DFT results

r2SCAN meta-GGA gives Pt2PdNi3 in P3m1 a conventional cell volume of 79.71 Å³, a number of formula units Z of 1 and a volume per atom of 13.28 Å³. r²SCAN+U+rVV10 gives triclinic Tl₂PbVCl₆ in No. 2 a cell volume V (Z = 1) of 278.7 Å³. DFT (PBEsol) predicts that rhombohedral Mg₄PdCu₂ in No. 166 has a volume of the unit cell (hexagonal axes, Z = 3) of 357.0 Å³. HSE06 hybrid DFT gives trigonal Mg₂Au₃Sb in No. 164 a volume of the conventional unit cell of 116.2 Å³ and a number of formula units Z of 1. PET-OMat-S (machine-learned potential) predicts that GaSc3N4 in Pmmm has a unit cell volume of 89.33 Å³ and a number of formula units Z of 1. r2SCAN meta-GGA predicts that monoclinic CsKCaSi₄ in No. 11 has a volume of the unit cell of 418.7 Å³ and a number of atoms in the cell of 14. r2SCAN meta-GGA gives cubic Sn₇C in No. 215 a unit cell volume of 237.9 Å³, a number of atoms in the cell of 8 and a volume per atom of 29.73 Å³. HSE06 hybrid DFT predicts that BaMn2Si2 in I4/mmm (remark: doubtful: it relaxed to a cell whose proportions differ from the given one's by over 8%) has a cell volume of 216.0 Å³ and a number of atoms in the cell of 10. r2SCAN meta-GGA predicts that α-V2O5 in Pmmn has a unit-cell volume (14 atoms) of 178.4 Å³. r2SCAN meta-GGA predicts that tetragonal Ba₂Pt₃AuGe₄ in No. 115 has a unit cell volume of 212.6 Å³ and a number of formula units Z of 1. PBE+D3(BJ) predicts that Sn4S5Se3 in P3m1 has a unit cell volume (12 atoms) of 271.9 Å³. r²SCAN+U gives trigonal RbFeTiO₄ in No. 150 a unit cell volume (14 atoms) of 257.7 Å³. r²SCAN+rVV10 gives monoclinic Ge₃Se₄ in No. 12 a unit cell volume (14 atoms) of 316.5 Å³. r2SCAN meta-GGA predicts that tetragonal Li₂Mg₃SnP₄ in No. 111 has a unit cell volume (Z = 1) of 210.3 Å³. rSCAN predicts that SrLi4CTe in R3m has a unit cell volume (hexagonal axes, Z = 3) of 381.2 Å³ and a volume per atom of 18.15 Å³. r2SCAN meta-GGA gives trigonal Fe₂Ni₇ in No. 162 a cell volume V (Z = 1) of 97.34 Å³.